Formula & Symmetry & Theory & Formation energy [eV atom⁻¹] \\
\hline
NaLa2TaO6 & P21/c & hybrid DFT (HSE06) & -3.19 \\
MgBeHg2Te4 & I-42m, no. 121 & DFT (LDA) & -0.33 \\
MnNi6Al & P4/mmm, no. 123 & DFT-PBEsol & -0.27 \\
Ga7P4Sb3 & R3m & DFT-PBEsol & -0.21 \\